Calculated properties

DFT (PBEsol) run on Heusler TiFe₂Si finished: unit cell volume = 178.2 Å³, number of atoms in the cell = 16, volume per atom = 11.13 Å³